* Mn₂FeSn in P4/mmm, tetragonal: DFT (PBEsol) D(E) averaged from about 0.2 eV below to about 0.2 eV above EF 0.804 states/eV per atom, mean Fermi velocity ⟨vF⟩ 2.243 10⁵ m/s, near-EF spin polarization 0.82 %, maximum spin magnetic moment on a single atom 2.180 μB, magnetocrystalline anisotropy energy (positive for an easy axis) 0.040 meV per atom, magnetocrystalline anisotropy energy per unit volume (positive values favor an easy axis) 0.485 MJ/m³
* MnOsSi₂ in P2₁, monoclinic, at 12 GPa: r2SCAN meta-GGA D(E) averaged from about 0.2 eV below to about 0.2 eV above EF 0.398 states/eV per atom, near-EF spin polarization -74.85 %, maximum spin magnetic moment on a single atom 1.048 μB
* Zr₆PtSb₂ in P6̄2m, hexagonal, under biaxial strain of +1.2% in the (112̄0) plane: r2SCAN+SOC D(E) averaged from about 0.2 eV below to about 0.2 eV above EF 0.657 states/eV per atom, energy relative to the unstrained structure 4.023 meV per atom, mean in-plane stress (negative in compression) 2.398 GPa
* La₂Rh in R3̄m, rhombohedral: HSE06 hybrid DFT D(E) averaged from about 0.2 eV below to about 0.2 eV above EF 0.895 states/eV per atom, mean Fermi velocity ⟨vF⟩ 3.779 10⁵ m/s
* Ti₃Ru₂Al in P4/mmm, tetragonal: HSE06 hybrid DFT D(E) averaged from about 0.2 eV below to about 0.2 eV above EF 0.417 states/eV per atom, Voigt–Reuss–Hill shear modulus 98.04 GPa, Hill-averaged Young's modulus 251.8 GPa, elastic modulus C11 349.3 GPa, elastic modulus C12 98.93 GPa, elastic modulus C13 153.5 GPa
* MoTiSiGe₃ in C2, monoclinic, under biaxial strain of -0.75% in the (010) plane: r2SCAN meta-GGA D(E) averaged from about 0.2 eV below to about 0.2 eV above EF 0.362 states/eV per atom, energy relative to the unstrained structure 1.617 meV per atom, mean in-plane stress (negative in compression) -2.670 GPa
* Nb₇Au in P4/mmm, tetragonal: HSE06 hybrid DFT D(E) averaged from about 0.2 eV below to about 0.2 eV above EF 0.614 states/eV per atom, Voigt–Reuss–Hill shear modulus 64.67 GPa, Hill-averaged Young's modulus 174.2 GPa, elastic modulus C11 276.2 GPa, elastic modulus C12 151.5 GPa, elastic modulus C13 134.8 GPa
* KLiAl₂Si₂ in P4mm, tetragonal: mBEEF D(E) averaged from about 0.2 eV below to about 0.2 eV above EF 0.095 states/eV per atom
* In₄AgAl₃ in P4/mmm, tetragonal: AM05 D(E) averaged from about 0.2 eV below to about 0.2 eV above EF 0.389 states/eV per atom
* BaPt₂Cd in R3̄m, rhombohedral: rMS-RPBEl D(E) averaged from about 0.2 eV below to about 0.2 eV above EF 0.477 states/eV per atom, mean Fermi velocity ⟨vF⟩ 6.635 10⁵ m/s
* Ta3Nb2Ag in P4/mmm: MS0 D(E) averaged from about 0.2 eV below to about 0.2 eV above EF 0.883 states/eV per atom
* Cu₂Al in P2₁/m, monoclinic: r2SCAN meta-GGA D(E) averaged from about 0.2 eV below to about 0.2 eV above EF 0.207 states/eV per atom